Within r2SCAN with spin–orbit coupling, Au9 Mn1 Pd2 (space group P4/mmm) is found to have a magnetocrystalline anisotropy constant of -0.44 MJ/m³, a magnetic anisotropy ΔE of -0.56 meV per magnetic atom and a spin-only magnetisation of 0.26 T.